## CsBiSeTe (space group R3m, no. 160)
r²SCAN results
lowest ω_opt(Γ) (< 0 if imaginary): 40.01 cm^-1
mean κ_lat (T = 300 K): 0.984 W/mK
lattice thermal conductivity perpendicular to the c axis at 300 K: 1.021 W/mK
c-axis κ_lat at 300 K: 0.912 W/mK
lattice thermal conductivity (κxx + κyy + κzz)/3 at 300 K with one isotope per element: 0.985 W/mK

## BaSrPdSi3 (space group Fmmm, no. 69)
r²SCAN results
⟨q_Bader⟩(Ba): 1.25 e
⟨q_Bader⟩(Sr): 1.39 e
⟨q_Bader⟩(Pd): -0.95 e
⟨q_Bader⟩(Si): -0.56 e

## HfAgSn2 (space group I-4m2)
r²SCAN results
volume per atom: 21.2 Å3/atom

## Sr2Be2SnO6 (space group R-3m, no. 166)
r²SCAN results
Vzz at the Sr nucleus: 5.92 ×10²¹ V/m²
asymmetry parameter η of the Sr EFG tensor: 0.00
magnitude of the Sr quadrupole coupling constant: 43.7 MHz
maximum strontium nuclear quadrupole resonance (NQR) frequency: 7.28 MHz
Vzz at the Be nucleus: 1.32 ×10²¹ V/m²
asymmetry parameter η of the Be EFG tensor: 0.00